First-principles data

Crystal; Symmetry; Method; Result
BiScO3 (bismuth scandium oxide); Pnma; r²SCAN; "m_e*[100] 0.48 m0; electron effective mass m_e* along the b direction 0.63 m0; c-axis electron effective mass 1.1 m0"
Rb2Tl2PdO6; C2/m; r²SCAN; "electron effective mass at 17° from the a axis 0.50 m0; electron effective mass m_e* along the b direction 0.55 m0; electron m* at 17° relative to the a–b plane normal 0.65 m0"
Cs2CaPu3O12; P-1; r²SCAN; "conduction-band effective mass 22° off the bc-plane normal 2.6 m0; m_e* (6° from [01−1]) 8.4 m0"
CsSbBr6; C2/m; r2SCAN+rVV10; "electron m* at 19° relative to the a–b plane normal 0.33 m0; electron effective mass m_e* along the b direction 0.67 m0; electron effective mass at 19° from the a axis 0.74 m0"
LiTa3Rh4Sb4; I-42m; r²SCAN; "electron mass m* in the basal (ab) plane 0.66 m0; c-axis electron effective mass 0.34 m0"
C4H5NO2S2; P212121; r2SCAN+rVV10; "electron effective mass m_e* along the b direction 4.3 m0; c-axis electron effective mass 10 m0; m_e*[100] 24 m0"
TiSiTe3; R-3; r2SCAN+rVV10; "electron mass m* in the basal (ab) plane 2.2 m0; c-axis electron effective mass 16 m0"
Ac2O2(CN2); P-3m1; r²SCAN; "electron mass m* in the basal (ab) plane 0.51 m0; c-axis electron effective mass 0.66 m0"
H2TeCl6; C2/c; r2SCAN+rVV10; "electron effective mass m_e* along the b direction 4.2 m0; m_e* (25° from [101]) 4.7 m0; m_e* (12° from [10−1]) 5.0 m0"
Cs3RbRh2O6; C2/m; r2SCAN+rVV10; electron effective mass m_e* along the b direction 14 m0
RbPuTe4; P4/nbm; r2SCAN+rVV10; electron mass m* in the basal (ab) plane 3.8 m0
TlNiPdF5; Imma; r2SCAN+U; "electron effective mass m_e* along the b direction 1.4 m0; c-axis electron effective mass 1.5 m0; m_e*[100] 16 m0"